When ε-HfH2 [I4/mmm] is calculated with GGA-PBE, the bulk elastic modulus is 148 GPa. When As$_4$FeIr [P2/m] is calculated with r2SCAN meta-GGA, the enthalpy of formation is -0.30 eV/atom. When B$_6$CeW$_2$ [Immm] is calculated with r2SCAN meta-GGA, the G is 193 GPa and the Young's modulus is 464 GPa. When MgZn2SeTe2 [I-4m2] is calculated with PET-OMat-S+D3(BJ) (machine-learned potential), the bulk elastic modulus is 48 GPa. We ran GGA-PBEsol on the HfMoN$_2$(11$\bar{2}$0) surface [P$\bar{6}$m2] (8.8 Å thick layer) and found that its vacuum work function is 4.06 eV. When SrAlSi2 [P-3m1] is calculated with r2SCAN meta-GGA, the theoretical density is 3.09 g/cm3, the decomposition energy (negative if stable) is 14 meV atom⁻¹, the cohesive energy is 4.05 eV/atom and the Fermi-level density of states is 0.16 per eV per atom. When Na2Gd2Ti3O10 [I4/mmm] is calculated with r2SCAN meta-GGA, the theoretical density is 5.40 g/cm3 and the cohesive energy is 6.31 eV/atom. When Al$_2$Ru$_3$Ta [P4/mmm] is calculated with GGA-PBEsol, the enthalpy of formation is -0.65 eV/atom.